ScPdAg (space group Cmcm) by r²SCAN → energy above hull 8 meV/atom, cohesive energy 4.27 eV/atom, states at Fermi level 0.51 per eV per atom, unenhanced Sommerfeld coefficient 3.63 mJ/(mol K²), density 8.21 g/cm³
BaRu2O8 (space group C2/m) by r²SCAN → energy above hull 100 meV/atom, cohesive energy 4.66 eV/atom, states at Fermi level 0.57 per eV per atom, unenhanced Sommerfeld coefficient 14.9 mJ/(mol K²), density 4.31 g/cm³
Hf4Pd (space group I4/mmm) by r²SCAN → energy above hull 43 meV/atom, cohesive energy 6.17 eV/atom, states at Fermi level 0.90 per eV per atom, unenhanced Sommerfeld coefficient 10.55 mJ/(mol K²), density 13.19 g/cm³, formation energy with spin-orbit coupling -0.267 eV/atom
Y3ScPd2 (space group Immm) by r²SCAN → energy above hull 102 meV/atom, cohesive energy 4.64 eV/atom, states at Fermi level 1.25 per eV per atom, unenhanced Sommerfeld coefficient 17.64 mJ/(mol K²), density 5.88 g/cm³
La3Mg3Ir2Pt (space group P-62m) by r²SCAN → energy above hull 0.0 meV/atom, cohesive energy 4.86 eV/atom, states at Fermi level 0.48 per eV per atom, unenhanced Sommerfeld coefficient 10.26 mJ/(mol K²), density 8.68 g/cm³, formation energy with spin-orbit coupling -0.742 eV/atom
Ti6ZnIn (space group P4/mmm) by r²SCAN → energy above hull 24 meV/atom, cohesive energy 4.14 eV/atom, states at Fermi level 0.84 per eV per atom, unenhanced Sommerfeld coefficient 15.84 mJ/(mol K²), density 5.66 g/cm³
Ni2RuInC (space group P4/mmm) by r²SCAN → energy above hull 63 meV/atom, cohesive energy 5.15 eV/atom, states at Fermi level 0.47 per eV per atom, unenhanced Sommerfeld coefficient 5.50 mJ/(mol K²), density 9.47 g/cm³
SrCa2Cu6 (space group P6/mmm) by r²SCAN → energy above hull 56 meV/atom, cohesive energy 3.31 eV/atom, states at Fermi level 0.39 per eV per atom, unenhanced Sommerfeld coefficient 8.19 mJ/(mol K²), density 5.01 g/cm³
Rh4SnAs3 (space group Pm) by r²SCAN → energy above hull 32 meV/atom, cohesive energy 4.74 eV/atom, states at Fermi level 0.42 per eV per atom, unenhanced Sommerfeld coefficient 8.00 mJ/(mol K²), density 9.63 g/cm³, formation energy with spin-orbit coupling -0.527 eV/atom
HfTaN (space group C2/m) by r²SCAN → energy above hull 76 meV/atom, cohesive energy 7.58 eV/atom, states at Fermi level 0.19 per eV per atom, unenhanced Sommerfeld coefficient 1.32 mJ/(mol K²), density 14.5 g/cm³, formation energy with spin-orbit coupling -1.211 eV/atom
ZnGa5O8 (space group F-43m) by r²SCAN → energy above hull 103 meV/atom, cohesive energy 4.64 eV/atom, states at Fermi level 0.08 per eV per atom, unenhanced Sommerfeld coefficient 2.7 mJ/(mol K²), density 6.06 g/cm³
LaRh3 (space group R-3m) by r²SCAN → energy above hull 0.0 meV/atom, cohesive energy 5.61 eV/atom, states at Fermi level 0.99 per eV per atom, unenhanced Sommerfeld coefficient 9.32 mJ/(mol K²), density 10.28 g/cm³
CaPd14Bi (space group P4/mmm) by r²SCAN → energy above hull 29 meV/atom, cohesive energy 4.05 eV/atom, states at Fermi level 1.13 per eV per atom, unenhanced Sommerfeld coefficient 42.7 mJ/(mol K²), density 11.32 g/cm³, formation energy with spin-orbit coupling -0.174 eV/atom
TiFe4Pd (space group F-43m) by r²SCAN → energy above hull 93 meV/atom, cohesive energy 4.70 eV/atom, states at Fermi level 0.87 per eV per atom, unenhanced Sommerfeld coefficient 12.24 mJ/(mol K²), density 7.95 g/cm³
Ag2CuBr6 (space group P21/c) by r²SCAN+U+rVV10 → energy above hull 19 meV/atom, states at Fermi level 0.06 per eV per atom, unenhanced Sommerfeld coefficient 1.35 mJ/(mol K²), density 5.27 g/cm³
TaNbCrRu (space group F-43m) by r²SCAN → energy above hull 59 meV/atom, cohesive energy 6.24 eV/atom, states at Fermi level 0.32 per eV per atom, unenhanced Sommerfeld coefficient 3.04 mJ/(mol K²), density 11.66 g/cm³, formation energy with spin-orbit coupling -0.208 eV/atom